Compound; Space group; Case; Method; Remark; Result
Nb2Fe5SiB2; No. 127; -; DFT (r2SCAN); -; "mean Bader charge on niobium atoms 1.28 e; mean Bader charge on iron atoms -0.24 e; mean Bader charge on silicon atoms 0.09 e; mean Bader charge on boron atoms -0.72 e"
Sc2HfZn5; No. 139; -; DFT (r2SCAN); -; "absolute value of the nuclear quadrupole coupling constant of hafnium 834 MHz; Hf NQR frequency ν_NQR (highest line) 179 MHz"
rhombohedral perovskite lanthanum aluminate; -; -; DD-r2SCANH with spin-orbit coupling; -; DD-r²SCANH E_g(min. direct) − E_g(fundamental) 0.02 eV
Li2GaBSe4; No. 82; -; DFT (PBEsol); -; θ_D^el 273.7 K
Pt2Si/AlN(000-1) metal-semiconductor junction; -; -; DFT (r2SCAN); -; interfacial energy per unit area (γ_int) 1.98 J m⁻²
Ba3Sc2S6; No. 139; -; r2SCAN and r2SCAN+rVV10; -; highest polar LO phonon frequency 426 1/cm
KMnP; No. 129; -; DFT (r2SCAN); -; E_f -0.7 eV atom⁻¹
CdZn4S2Te3; R3m; -0.8% biaxial strain in the (10-10) plane; MACE-MPA-0+D3(BJ) (machine-learned potential); -; lowest ω_opt(Γ) (< 0 if imaginary) 23.98 1/cm
Tl2TeCl6; No. 225; -; r2SCAN+rVV10; -; magnetic moment 0.0 μ_B/atom
m-hafnium oxide; -; fluorine–nitrogen complex (F(i)–N(O)); hybrid DFT (HSE06); "N_O–F_i(+4) can rearrange into a lower defect; the host may rearrange around N_O–F_i(+4); N_O–F_i can rearrange into a lower defect; the host may rearrange around F_i(0); F_i can rearrange into a lower defect"; binding energy E_b ((N(O)–F(i))^+4 formed from N(O)^+4 + F(i)^0, > 0 is attractive) 2.06 eV
Zn3(AsO4)2·4H2O; P-1; electrons; HSE06 + SOC; -; "thermoelectric power (TEP) at 300 K with doping of 1e+18 per cubic centimetre -385 uV/K; thermoelectric power (TEP) at 300 K with doping of 1e+19 per cubic centimetre -196 uV/K; thermoelectric power (TEP) at 300 K with doping of 1e+20 per cubic centimetre -60 uV/K"
potassium lanthanum sulfide; No. 166; 300 K; r2SCAN+rVV10; -; "upper cut-off frequency enclosing 50% of the integrated spectral thermal conductivity κ(ω) for 100 nm grains 75 1/cm; upper cut-off frequency enclosing 90% of the integrated spectral thermal conductivity κ(ω) for 100 nm grains 127 1/cm"
Sr2TiO(PO4)2; No. 9; -; DFT (r2SCAN); -; incompressibility K 104 GPa
potassium silicide; No. 142; -; r2SCAN shifted to the HSE06 gap; -; "computed absorption edge offset above E_g 0.23 eV; photon energy hν at the 10 per micron onset of direct absorption 2.25 eV; absorption coefficient at 589 nm from direct transitions 3.6 per μm; maximum theoretical PV efficiency for a 0.5-micrometer-thick absorber (direct absorption only) 19.7 %"
BaMg2AgGa; No. 107; -; MACE-MPA-0 (machine-learned potential); -; "elastic stiffness c44 24.03 GPa; Poisson's ratio (Voigt–Reuss–Hill average) 0.280; speed of sound (longitudinal, polycrystalline) 3.548 km/s; transverse acoustic velocity v_T in polycrystalline form 1.960 km/s; θ_D^el 217.6 K"
Sc2AuAl; No. 123; -; DFT (r2SCAN); -; "real relative permittivity (n² − k²) at 633 nm 1.3; optical dielectric constant (imaginary part, 633 nm) 15"
MgMn6(PO4)6; No. 1; -; r2SCAN+U; -; "mean Bader charge on magnesium atoms 1.78 e; mean Bader charge on manganese atoms 1.80 e; mean Bader charge on phosphorus atoms 3.87 e; mean Bader charge on oxygen atoms -1.49 e"
Zr2Ru5ZnSi2; No. 127; -; DFT (r2SCAN); -; average volume per atom 15 Å³ per atom
Y8Ge3Te4S; No. 166; -; r2SCAN+rVV10; -; "Y 4d electron count per atom (filled states) 2.0; mean energy of the filled yttrium 4d states measured from the Fermi level -3.10 eV; Ge 4s electron count per atom (filled states) 1.3; mean energy of the filled germanium 4s states measured from the Fermi level -8.40 eV; Ge 4p electron count per atom (filled states) 3.3; mean energy of the filled germanium 4p states measured from the Fermi level -1.95 eV"
monolayer MoSTe stacked on monolayer MoSeTe; -; -; r2SCAN+rVV10 with HSE06 band edges; this method failed a lab check: barrier for holes; valence band offset E_v(MoSeTe) − E_v(MoSTe) -0.240 eV
CaAg2Zn2; I4/mmm; -; DFT (r2SCAN); -; E_f -0.2 eV atom⁻¹
copper(II) selenide; No. 186; -; DFT (r2SCAN); -; "optical absorption per unit volume of a small spherical particle in water between 400 and 700 nm 52 μm²/μm³; optical absorption per unit volume of a small spherical particle in water between 700 and 1350 nm 5.4 μm²/μm³"
Sc3Pt4Ge4; Immm; -; DFT (r2SCAN); -; "real relative permittivity (n² − k²) at 633 nm 10; optical dielectric constant (imaginary part, 633 nm) 22"
(0001) TiZn3 surface; No. 194; slab thickness = 10.7 Å; DFT-LDA; -; DOS within ~0.2 eV of E_F 0.895 states/eV per atom